[r2SCAN] FeSi-type RuSi (No. 198), (110) slab, terminated by Si over RuSi, from the bulk band edges: surface EA = 4.9 eV
[r2SCAN] orthorhombic In4PAs3 (No. 31), (100) slab, 8.5 Å film: surface EA = 3.9 eV
[r2SCAN] monoclinic Fe7Ca2O11 (No. 12), (11-1) slab, terminated by CaFeO2 over O, from the bulk band edges: surface EA = 2.4 eV
[HSE06] α-MnSe (No. 225), (311) slab, terminated by a half layer of Se over Mn, from the bulk band edges: surface EA = 3.3 eV
[r2SCAN] Bi3TaO7 (C2221), (110) surface, ending in half a plane of O over Bi, Bi, half a plane of O and O, from the bulk band edges: surface EA = 2.4 eV
[HSE06] hexagonal AgCaSb (No. 186), (10-10) slab, terminated by a half layer of Ca over AgSb, from the bulk band edges: surface EA = 1.5 eV
[HSE06] anapaite (Ca2Fe(PO4)2·4H2O), (011) slab, terminated by CaH over 2 O, from the bulk band edges: surface EA = -0.5 eV
[HSE06] thenardite-type Cd2SiO4, (001) slab, terminated by 2 O over Cd2Si, from the bulk band edges: surface EA = 4.6 eV
[HSE06] Hg2(H4TeO6)(H6TeO6)·2H2O (P-1), (10-1) surface, ending in half a plane of H over H, HO, O, HO2 (out of HO3), Hg and Te, from the bulk band edges: surface EA = 2.8 eV
[r2SCAN] SrRu2O6 (P63/mcm), (10-12) surface, ending in 2 O over Ru, from the bulk band edges: surface EA = 5.0 eV
[HSE06] tetragonal In2CuAgS4 (No. 82), (102) slab, terminated by S over AgCuIn2S3, from the bulk band edges: surface EA = 4.8 eV
[HSE06] rhombohedral CuNiF6 (No. 148), (11-20) slab, 9.7 Å film (remark: doubtful: the run may have ended in a false, metastable or unconverged electronic or spin state): surface EA = 8.6 eV
[HSE06] Cu3TaTe3Se (R3m), (10-11) surface, ending in half a plane of Cu over Te, from the bulk band edges: surface EA = 3.0 eV
[r2SCAN] monoclinic Ga7BN8 (No. 8), (010) slab, terminated by N over Ga4N2, from the bulk band edges: surface EA = 3.2 eV
[TASK] orthorhombic AlGaSe3 (No. 36), two-dimensional crystal, 2 layers: surface EA = 3.3 eV
[HSE06] Ca2FeMoO6 (P21/c), (001) surface, ending in 2 O over FeMo, from the bulk band edges: surface EA = 3.7 eV
[HSE06] rhombohedral MoO3 (No. 161), (11-20) slab, terminated by 2 O over O, from the bulk band edges: surface EA = 6.0 eV [expt.: MoO3 (Pnma): surface electron affinity = 6.4 eV]
[r2SCAN] rocksalt TmN, (110) slab, terminated by TmN over TmN, from the bulk band edges (remark: 4f levels left out): surface EA = 2.8 eV
[r2SCAN+rVV10] rhombohedral YRbS2 (No. 166), (10-14) slab, terminated by S over RbY, from the bulk band edges: surface EA = 2.3 eV
[r2SCAN+rVV10] K2Te (Fm-3m), (110) surface, ending in K2Te over K2Te, from the bulk band edges: surface EA = 1.9 eV
[HSE06] CdAlBiTe (R3m), (11-20) surface, ending in CdAlBiTe over CdAlBiTe, from the bulk band edges: surface EA = 4.3 eV
[HSE06] BaPt2S3 (P41212), (100) surface, ending in Pt over S, from the bulk band edges: surface EA = 2.9 eV
[HSE06] NH4BPO4F (P213), (210) surface, ending in half a plane of F over HB2O, from the bulk band edges: surface EA = 0.6 eV
[r2SCAN+U] K2NaNiF6 (I4/mmm), (110) surface, ending in F over 2 K, from the bulk band edges: surface EA = 5.3 eV
[r2SCAN] cubic perovskite SrGeO3, (211) slab, terminated by a half layer of O over SrGeO, from the bulk band edges: surface EA = 5.7 eV
[WC] trigonal Hg3S2Se (No. 156), (11-20) slab, 4.2 Å film: surface EA = 3.8 eV
[r2SCAN+U] Mg4VO5 (I4/m), (110) surface, ending in half a plane of VO over MgO, from the bulk band edges: surface EA = 0.1 eV
[HSE06] wurtzite-stannite HgCu2GeS4 (No. 31), (120) slab, terminated by Ge over CuS, from the bulk band edges: surface EA = 4.7 eV
[HSE06] orthorhombic ZrSe3 (No. 63), (130) slab, terminated by Se over Se (out of ZrSe), Zr (out of ZrSe), Se and Se, from the bulk band edges: surface EA = 4.5 eV
[HISS] orthorhombic SnSr2O4 (No. 64), (110) slab, 5.2 Å film: surface EA = 1.6 eV
[r2SCAN] orthorhombic Ni3Ta2S8 (No. 55), (010) slab, terminated by S over Ni and S, from the bulk band edges: surface EA = 5.2 eV
[SCAN+rVV10] monoclinic Y2MgTe4 (No. 12), (010) slab, 4.3 Å film: surface EA = 3.7 eV